First-principles data

1. MgFe2Rh3 [#123]: r2SCAN + SOC orbital moments (spins along c, Fe) 0.050 μB
2. TaFeGa [#189]: r2SCAN + SOC orbital moments (spins along c, Ta) -0.015 μB, orbital moments (spins along [1 −1 0], Ta) -0.007 μB
3. MgFeAs [#129]: r2SCAN + SOC orbital moments (spins along c, Fe) 0.058 μB, orbital moments (spins along a, Fe) 0.050 μB
4. MnCoIr6 [#123]: r2SCAN + SOC orbital moments (spins along c, Mn) 0.092 μB, orbital moments (spins along a, Mn) 0.078 μB
5. SrCoN3 [#12]: r2SCAN + SOC orbital moments (spins along [1 0.02 −0.63], Co) 0.027 μB, orbital moments (spins along b, Co) 0.021 μB
6. CrMnIr6 [P4/mmm]: r2SCAN + SOC orbital moments (spins along c, Cr) 0.063 μB, orbital moments (spins along c, Mn) 0.100 μB, orbital moments (spins along a, Cr) 0.081 μB, orbital moments (spins along a, Mn) 0.081 μB
7. CrMn2Rh [#123]: r2SCAN + SOC orbital moments (spins along c, Cr) -0.021 μB
8. Mg2MnTaO6 [#1]: r2SCAN + SOC orbital moments (spins along [−0.70 1 −0.50], Mn) -0.029 μB, orbital moments (spins along [−0.70 1 −0.50], Ta) -0.006 μB
9. Ti2Fe2Ni2GaAl [#115]: r2SCAN + SOC orbital moments (spins along c, Ni) 0.018 μB, orbital moments (spins along a, Ni) 0.010 μB
10. Nb2Fe3Ge [#194]: r2SCAN + SOC orbital moments (spins along a, Nb) -0.004 μB
11. V6Fe5Ni [#71]: r2SCAN + SOC orbital moments (spins along c, Ni) 0.026 μB
12. AgCu2O2(SO4)2 [#12]: r2SCAN + SOC orbital moments (spins along [0.83 0 1], Cu) 0.005 μB, orbital moments (spins along b, Cu) 0.005 μB
13. full-Heusler Rh2MnSb [Fm-3m]: r2SCAN + SOC orbital moments (spins along a, Rh) 0.037 μB, orbital moments (spins along a, Mn) 0.016 μB
14. AgFe2F8 [#12]: r2SCAN + SOC orbital moments (spins along [3 0 −1], Ag) 0.022 μB, orbital moments (spins along [3 0 −1], Fe) 0.008 μB, orbital moments (spins along [104], Ag) 0.106 μB, orbital moments (spins along [104], Fe) 0.008 μB
15. TaNbCo6 [#25]: r2SCAN + SOC orbital moments (spins along b, Ta) -0.005 μB, orbital moments (spins along b, Nb) -0.002 μB
16. ZrTaFe2 [#123]: r2SCAN + SOC orbital moments (spins along b, Fe) 0.033 μB